Simulation summary

Calculations on strontium pyrotantalate (C2/m, #12) with r2SCAN yield a bulk modulus divided by modulus of rigidity of 3.53, a speed of sound (longitudinal) of 4.72 km s⁻¹, a v$_t$ of 2.14 km s⁻¹, an average speed of sound of 2.41 km s⁻¹, a θ$_{Debye}$ of 275 K and a minimum lattice thermal conductivity of 0.73 W/m-K.

Calculations on SnPbGe4S2Te4 (Cm) (+1.5% biaxial strain in the (001) plane) with HSE06 yield a minimum optical phonon frequency ω$_{min}$ at the Γ point (imaginary modes negative) of 39.57 cm^-1.